DFT results

Q: What does DFT-LDA give for CsN₃ (cesium nitride) (space group P4/mmm, #123)?
A: The volume of the conventional unit cell is 80.65 Å³ and the number of formula units Z is 1.

Task: estimate the GGA-PBEsol result for InAl2NP2 (space group Imm2).
Answer: volume of the conventional unit cell 218.1 Å³ and number of formula units Z 2